Formula & Space group & Method & Result \\
\hline
Mg$_{2}$CuInSe$_{4}$ & I$\bar{4}$2m & PET-OMAD-S (machine-learned potential) & lowest ω$_{opt}$(Γ) (< 0 if imaginary) 60.50 cm⁻¹; directionally averaged lattice thermal conductivity κ$_{L}$ at room temperature 5.502 W/m·K; lattice thermal conductivity κ$_{⊥}$ (normal to c) at room temperature 5.867 W/m·K; lattice thermal conductivity κ$_{L}$ along c at room temperature 4.771 W/m·K; mean κ$_{lat}$ of the monoisotopic crystal at room temperature 5.590 W/m·K \\
SnIBr & P3m1 & r2SCAN+rVV10 & formation enthalpy -0.7 eV atom⁻¹ \\